First-principles data

compound & symmetry & method & result \\
\hline
laffittite (AgHgAsS$_{3}$) & - & r²SCAN & maximum longitudinal piezoelectric coefficient e$_{33}$* 0.49 C m⁻²; maximum d$_{33}$ over all directions 14.4 pC/N; largest shear piezoelectric modulus d 32.4 pC/N; magnitude of the hydrostatic piezoelectric coefficient d$_{h}$ 4.0 pC/N; largest longitudinal piezoelectric voltage constant 71.7 mV m/N; maximum k_t² 2.1 % \\
InTe & R3m & r2SCAN+rVV10 and r2SCAN & maximum longitudinal piezoelectric coefficient e$_{33}$* 0.07 C m⁻²; maximum d$_{33}$ over all directions 2.5 pC/N; largest shear piezoelectric modulus d 4.9 pC/N; magnitude of the hydrostatic piezoelectric coefficient d$_{h}$ 1.8 pC/N; largest longitudinal piezoelectric voltage constant 27.9 mV m/N; maximum k_t² 0.1 % \\
Zn$_{3}$Se$_{2}$S & Cc & r²SCAN & maximum longitudinal piezoelectric coefficient e$_{33}$* 0.05 C m⁻²; maximum d$_{33}$ over all directions 0.5 pC/N; largest shear piezoelectric modulus d 1.0 pC/N; magnitude of the hydrostatic piezoelectric coefficient d$_{h}$ 0.0 pC/N; largest longitudinal piezoelectric voltage constant 6.6 mV m/N; maximum k_t² 0.0 % \\
BaAu$_{2}$SnSe$_{3}$S & P1 & r2SCAN+rVV10 and r2SCAN & maximum longitudinal piezoelectric coefficient e$_{33}$* 0.19 C m⁻²; maximum d$_{33}$ over all directions 12.5 pC/N; largest shear piezoelectric modulus d 17.6 pC/N; magnitude of the hydrostatic piezoelectric coefficient d$_{h}$ 2.4 pC/N; largest longitudinal piezoelectric voltage constant 91.3 mV m/N; maximum k_t² 0.6 % \\
Cu$_{2}$CdGeTe$_{2}$S$_{2}$ & C2 & r²SCAN & maximum longitudinal piezoelectric coefficient e$_{33}$* 0.07 C m⁻²; maximum d$_{33}$ over all directions 1.6 pC/N; largest shear piezoelectric modulus d 3.6 pC/N; magnitude of the hydrostatic piezoelectric coefficient d$_{h}$ 0.3 pC/N; largest longitudinal piezoelectric voltage constant 12.3 mV m/N; maximum k_t² 0.0 % \\
Na$_{2}$UTeO$_{7}$ & Ama2 & r²SCAN & maximum longitudinal piezoelectric coefficient e$_{33}$* 0.48 C m⁻²; maximum d$_{33}$ over all directions 4.2 pC/N; largest shear piezoelectric modulus d 6.0 pC/N; largest longitudinal piezoelectric voltage constant 38.1 mV m/N; maximum k_t² 2.0 %; maximum thickness-shear electromechanical coupling coefficient k² 1.2 % \\
CaAg2GeS4 & I222 & r²SCAN & maximum longitudinal piezoelectric coefficient e$_{33}$* 0.64 C m⁻²; maximum d$_{33}$ over all directions 30.4 pC/N; largest shear piezoelectric modulus d 64.4 pC/N; magnitude of the hydrostatic piezoelectric coefficient d$_{h}$ 0.0 pC/N; largest longitudinal piezoelectric voltage constant 190 mV m/N; maximum k_t² 4.8 % \\
18H-SiC & P3m1 & r²SCAN & maximum longitudinal piezoelectric coefficient e$_{33}$* 0.09 C m⁻²; maximum d$_{33}$ over all directions 0.2 pC/N; largest shear piezoelectric modulus d 0.2 pC/N; magnitude of the hydrostatic piezoelectric coefficient d$_{h}$ 0.1 pC/N; largest longitudinal piezoelectric voltage constant 1.9 mV m/N; maximum k_t² 0.0 % \\
MgZnSi$_{2}$As$_{4}$ & I$\bar{4}$ & r²SCAN & maximum longitudinal piezoelectric coefficient e$_{33}$* 0.06 C m⁻²; maximum d$_{33}$ over all directions 0.6 pC/N; largest shear piezoelectric modulus d 1.5 pC/N; magnitude of the hydrostatic piezoelectric coefficient d$_{h}$ 0.0 pC/N; largest longitudinal piezoelectric voltage constant 6.0 mV m/N; maximum k_t² 0.0 % \\
anhydrite III (CaSO$_{4}$) & P6$_{2}$22 & r²SCAN & maximum longitudinal piezoelectric coefficient e$_{33}$* 0.00 C m⁻²; maximum d$_{33}$ over all directions 0.0 pC/N; largest shear piezoelectric modulus d 0.9 pC/N; magnitude of the hydrostatic piezoelectric coefficient d$_{h}$ 0.0 pC/N; largest longitudinal piezoelectric voltage constant 0.0 mV m/N; maximum k_t² 0.0 % \\
BiRuO$_{4}$ & Pc & r2SCAN and PBEsol+U & maximum longitudinal piezoelectric coefficient e$_{33}$* 3.06 C m⁻²; maximum d$_{33}$ over all directions 39.0 pC/N; largest shear piezoelectric modulus d 94.4 pC/N; magnitude of the hydrostatic piezoelectric coefficient d$_{h}$ 12.9 pC/N; largest longitudinal piezoelectric voltage constant 66.5 mV m/N; maximum k_t² 8.1 % \\
Cd$_{5}$SeS$_{4}$ & R3m & r2SCAN+rVV10 and r2SCAN & maximum longitudinal piezoelectric coefficient e$_{33}$* 0.37 C m⁻²; maximum d$_{33}$ over all directions 7.6 pC/N; largest shear piezoelectric modulus d 13.1 pC/N; magnitude of the hydrostatic piezoelectric coefficient d$_{h}$ 0.1 pC/N; largest longitudinal piezoelectric voltage constant 89.9 mV m/N; maximum k_t² 1.8 % \\
AgBC$_{4}$N$_{4}$ & P$\bar{4}$3m & r²SCAN & maximum longitudinal piezoelectric coefficient e$_{33}$* 0.05 C m⁻²; magnitude of the hydrostatic piezoelectric coefficient d$_{h}$ 0.0 pC/N; maximum k_t² 0.2 %; maximum effective transverse piezoelectric coefficient e$_{31}$,f 0.06 C m⁻²; maximum energy harvesting figure of merit 0.1 GPa \\
Na$_{4}$Ga$_{3}$Ge$_{3}$O$_{12}$Cl & P$\bar{4}$3n & r²SCAN & maximum longitudinal piezoelectric coefficient e$_{33}$* 0.21 C m⁻²; maximum d$_{33}$ over all directions 3.9 pC/N; largest shear piezoelectric modulus d 6.7 pC/N; magnitude of the hydrostatic piezoelectric coefficient d$_{h}$ 0.0 pC/N; largest longitudinal piezoelectric voltage constant 77.5 mV m/N; maximum k_t² 0.9 % \\
CuV5O12 & C2 & PBEsol+U & maximum longitudinal piezoelectric coefficient e$_{33}$* 0.21 C m⁻²; maximum d$_{33}$ over all directions 5.1 pC/N; largest shear piezoelectric modulus d 12.2 pC/N; magnitude of the hydrostatic piezoelectric coefficient d$_{h}$ 1.4 pC/N; largest longitudinal piezoelectric voltage constant 39.1 mV m/N; maximum k_t² 0.3 % \\
Si$_{3}$As$_{4}$ & P$\bar{4}$3m & r²SCAN & maximum longitudinal piezoelectric coefficient e$_{33}$* 0.27 C m⁻²; maximum d$_{33}$ over all directions 2.3 pC/N; largest shear piezoelectric modulus d 4.1 pC/N; magnitude of the hydrostatic piezoelectric coefficient d$_{h}$ 0.0 pC/N; largest longitudinal piezoelectric voltage constant 18.2 mV m/N; maximum k_t² 0.4 % \\